DFT-HSE06 run on amorphous germanium-selenium (23 at.% Ge and 77 at.% Se) (remark: a learned potential made the glass) finished: calculated gap without tail states = 2.368 eV
DFT-r2SCAN run on Ca2MgPt3Si4 (space group P-4m2) finished: quadrupole coupling size (Mg) = 0.744 MHz, highest NQR line (Mg) = 0.223 MHz
DFT-HSE06 run on a-TiO2, P-on-Ti substitution (remark: this method failed its lab check; a learned potential made the glass; the carrier often lies away from the defect) finished: standard deviation over sites of the transition level above valence band (+1/0) = 0.10 eV
DFT-r2SCAN run on cubic InCu6O8 (space group Fm-3m) finished: interband ε2 (0.5 eV) = 8.8, interband ε2 (0.75 eV) = 6.3, interband ε2 (1 eV) = 8.7, interband ε2 (1.25 eV) = 7.6, interband ε2 (1.5 eV) = 5.8, interband ε2 (2 eV) = 2.5
r2SCAN with HSE06 band edges run on Cu3NbSe2S2 (space group Cmm2), Tb on Cu's site, site 4c at 0.25 0.25 0.48, in the growth that favours it most (remark: further charges may be stable) finished: formation energy with Fermi level in mid gap = 3.29 eV
r2SCAN+rVV10 run on Sc4Sb3Te (space group Cmmm) finished: elastic constant (C11) = 127 GPa, elastic constant (C12) = 23.3 GPa, elastic constant (C13) = 65.8 GPa, elastic constant (C22) = 170 GPa, elastic constant (C23) = 23.7 GPa, elastic constant (C33) = 127 GPa
r2SCAN+rVV10 run on orthorhombic LuLiCs2As2 (space group Ibam) finished: field gradient Vzz (As) = 7.90 ×10²¹ V/m², field gradient's asymmetry (As) = 0.36, quadrupole coupling size (As) = 59.4 MHz, highest NQR line (As) = 30.3 MHz
DFT-r2SCAN run on BaMgY2O5 (space group Immm), (100) surface, 5.6 Å film finished: surface ionization energy = 3.9 eV
DFT-HSE06 run on beta-Ga2O3, N-F pair (N_{O}–F_{O}) finished: net spin moment (charge +2) = 0 μB, net spin moment (charge +1) = 1 μB, net spin moment (charge 0) = 0 μB
r2SCAN+rVV10 run on monoclinic SnCs2TeSe2 (space group C2/m) finished: mean Bader charge (Cs) = 0.80 e, mean Bader charge (Sn) = 1.13 e, mean Bader charge (Te) = -0.86 e, mean Bader charge (Se) = -0.93 e
r2SCAN+rVV10 shifted to the HSE06 gap run on trigonal BiSn2Rb2Sb (space group P3m1) finished: calculated onset above band gap = 0.09 eV, onset of direct absorption at 10 per μm = 1.67 eV, direct absorption at 589 nm = 31 per μm, efficiency of an ideal solar cell 0.5 μm thick by direct absorption = 6.6 %
DFT-HSE06 run on cubic Cu4PdSb (space group F-43m), neutral Sb antisite on the Cu site, 24-atom simulation cell finished: density of states within about 0.4 eV of the Fermi level = 0.198 states/eV per atom
DFT-r2SCAN run on triclinic Pt2O3F2 (space group P-1) finished: elastic constant (C11) = 178 GPa, elastic constant (C12) = 125 GPa, elastic constant (C13) = 91.7 GPa, elastic constant (C22) = 200 GPa, elastic constant (C23) = 75.8 GPa, elastic constant (C33) = 269 GPa
r2SCAN+rVV10 run on monoclinic Ag5PTe6 (space group C2/m) finished: interband ε2 (0.5 eV) = 138, interband ε2 (0.75 eV) = 60, interband ε2 (1 eV) = 27, interband ε2 (1.25 eV) = 15, interband ε2 (1.5 eV) = 12, interband ε2 (2 eV) = 20
QSGW with the vertex run on Sb2B3N3Te2Br2 (space group P321) finished: band gap by QSGW with the vertex = 1.52 eV, least direct gap by QSGW with the vertex = 1.52 eV
r2SCAN+U run on monoclinic Mn4CoO8 (space group C2/m) finished: elastic constant (C44) = 33.4 GPa, elastic constant (C55) = 31.6 GPa, elastic constant (C66) = 104 GPa, elastic constant (C15) = 3.5 GPa, elastic constant (C25) = 2.3 GPa, elastic constant (C35) = 5.3 GPa